Calculated properties

PBEsol run on ordered Sr0.5Ca0.5RuSi0.25Ge0.75 (I4mm), +2.4% biaxial strain in (001), no Poisson relaxation (remark: without LO-TO splitting) finished: top zone-centre optical mode = 349 cm-1
r2SCAN + SOC run on Ir2Rh5Cr (I4/mmm) finished: magnetic anisotropy energy density = 1.70 MJ/m³, magnetocrystalline anisotropy energy = 1.2 meV per magnetic atom, spin contribution to the magnetization = 0.15 T
r2SCAN run on RuRh2MgO6 (R3) finished: magnetization M = 0.20 μB/atom
r2SCAN run on Ir4PrB4 (P4_2/n), 193Ir Mössbauer spectrum finished: Ir isomer shift relative to Ir metal = 0.07 mm/s